Calculated properties

Compound; Space group; Functional; Result
orthorhombic As1 Co1 Mg1; Pnma, no. 62; r²SCAN; "unit cell volume 173.2 Å³; number of formula units Z 4"
WC-type MoN; -; vdW-DF2; "unit-cell volume (2 atoms) 21.85 Å³; volume per atom 10.93 Å³"